β-Al0.5Ga1.5O3/β-Al1.5Ga0.5O3 on β-Al1.5Ga0.5O3(001) by a dielectric-dependent hybrid + SOC (remark: this method failed a lab check: barrier for holes) → hole barrier from the first layer into the second 0.252 eV
Ba4OS3 [Pmm2, #25] by HSE06 → calculated least direct gap 3.09 eV, calculated band gap with spin-orbit coupling 3.08 eV